First-principles data

| Formula | Symmetry | Theory | Remark | Result |
|---|---|---|---|---|
| LiMgPdSn-type AlCoFeTi | - | r²SCAN | - | unit cell volume 191.2 Å³; number of formula units Z 4 |
| NiKAs3O9 | P-6c2 | PBE+U | - | unit cell volume 439.3 Å³; number of formula units Z 2; volume per atom 15.69 Å³ |
| Ba-Cd-Pb compound BaCdPb | P63/mmc | PET-OMAD-S (machine-learned potential) | doubtful: it relaxed to a cell whose proportions differ from the given one's by over 8% | unit cell volume (Z = 2) 200.4 Å³ |
| Nb-Co-Ir compound Nb4Co3Ir | I4/mmm | HSE | - | unit cell volume 228.1 Å³; number of formula units Z 2 |
| Cu2LiPS4 | Pnma | HSE06+D3 | - | unit cell volume (Z = 4) 566.7 Å³ |
| Mg2WSe5 | P1 | r²SCAN+rVV10 | - | unit cell volume (80 atoms) 1818 Å³; volume per atom 22.73 Å³ |
| V2Mo2O11 | P1 | r²SCAN+rVV10 | - | unit cell volume (Z = 2) 381.9 Å³ |
| barium tungsten oxide BaW2O6 | C2/m | r²SCAN+U | - | unit cell volume (Z = 2) 281.9 Å³ |
| La2AsTe | C2/m | PET-MAD-S 1.6 (machine-learned potential) | - | unit cell volume (Z = 2) 254.6 Å³; volume per atom 31.82 Å³ |
| SnCu2BeSeS3 | P1 | r²SCAN | - | unit cell volume 152.9 Å³; number of atoms in the cell 8 |
| palladium tantalum oxide PdTa2O6 | Cmmm | r²SCAN | - | unit cell volume (36 atoms) 430.3 Å³; volume per atom 11.95 Å³ |
| Li3V5O8 | R-3m | r²SCAN | - | unit cell volume (hexagonal axes) 428.2 Å³; number of atoms in the cell 48 |
| Sr3CoTaO7 | Fmm2 | r²SCAN+U | - | unit cell volume (Z = 4) 651.8 Å³ |
| Ti-Ru compound Ti2Ru7 | Fmmm | GGA-PBEsol | - | unit cell volume 515.9 Å³; number of formula units Z 4 |
| sodium lanthanum selenide NaLaSe2 | R-3m | r²SCAN | - | unit cell volume (hexagonal axes) 342.0 Å³; number of formula units Z 3 |
| iodine pentoxide | Cc | r²SCAN+D4 | - | unit cell volume (28 atoms) 455.6 Å³ |
| Ga5N3Sb2 | R3m | PET-OMAD-S (machine-learned potential) | - | unit cell volume (hexagonal axes, Z = 3) 494.4 Å³; volume per atom 16.48 Å³ |
| Fe-Pt-Ni compound Fe4Pt5Ni4 | I4/m | PET-OMat-S (machine-learned potential) | - | unit cell volume (Z = 2) 330.5 Å³; volume per atom 12.71 Å³ |
| La-Pt-Cu compound La4Pt3Cu | Pmm2 | r²SCAN | - | unit cell volume 202.7 Å³; number of formula units Z 1 |
| NaScSe2 | R-3m | r²SCAN | - | unit cell volume (hexagonal axes, Z = 3) 275.6 Å³ |
| sodium monouranate | Pbam | LDA+SOC | - | unit cell volume 182.8 Å³; number of formula units Z 2; volume per atom 13.06 Å³ |
| ScAgZn2 | Fm-3m | optB88-vdW | - | unit cell volume (16 atoms) 263.9 Å³ |
| Nb-Pd-In compound Nb4PdIn | Cmmm | r²SCAN | - | unit cell volume 214.2 Å³; number of atoms in the cell 12 |
| Cd3S2Se | Immm | LDA | - | unit cell volume 240.8 Å³; number of formula units Z 2; volume per atom 20.06 Å³ |
| tetragonal rutile vanadium dioxide | - | GGA-PBEsol | - | unit cell volume (Z = 2) 57.76 Å³; volume per atom 9.626 Å³ |
| γ-CuTi | P4/nmm | PET-OMAD-S (machine-learned potential) | - | unit cell volume (4 atoms) 55.27 Å³; volume per atom 13.82 Å³ |
| NaCd2GaSe4 | I-4 | PET-OMat-S (machine-learned potential) | - | unit cell volume (Z = 2) 463.1 Å³ |
| AuMnSb | P4/nmm | AM05 | not the ground state | unit cell volume (Z = 2) 121.6 Å³; volume per atom 20.26 Å³ |
| Al2SiO5 | C2/c | r²SCAN | - | unit cell volume 269.8 Å³; number of formula units Z 4 |
| Na4K4SOSe2 | I4mm | AM05 | - | unit cell volume (Z = 2) 622.8 Å³ |
| Pb2SnS4 | Ama2 | GGA-PBE | - | unit cell volume 774.4 Å³; number of formula units Z 4 |
| ordered Ba0.5Sr0.5TiO3 | Pmm2 | vdW-DF-cx | - | unit cell volume 123.5 Å³; number of atoms in the cell 10 |